Calculated properties

- IrTi₇ in P2/m, #10: r²SCAN calculated bandgap 0.00 eV
- Mn₃C₆N₈S₃ in P6̄, #174: HSE calculated bandgap 2.37 eV
- Ca₄Mg₄Ru₃H₂₂ in P4̄3m, #215: HSE calculated bandgap 3.89 eV
- sodium indate in R3̄m, #166, on the r2SCAN structure: HISS calculated bandgap 4.54 eV; vs lab value: band gap = 3.9 eV (powder)
- Mo2Be3Si in P4332: r²SCAN calculated bandgap 0.00 eV
- Cs₂AuAs in Cmcm, #63: DFT-LDA calculated bandgap 0.65 eV
- Y₄NiGa₃ in Imm2, #44, on the lattice of Y4PtGa3: HSE calculated bandgap 0.00 eV
- Nb₃Pd in Pm3̄n, #223, on the lattice of V3Pd: r²SCAN calculated bandgap 0.00 eV